Within r2SCAN, ordered Ba0.5Sr0.5SnN2 (space group #82) (remark: doubtful: the cell and its end members may not have kept one structure) is found to have an energy of mixing from BaSnN2 and SrSnN2 in the I-42d structure of 11.81 meV/atom.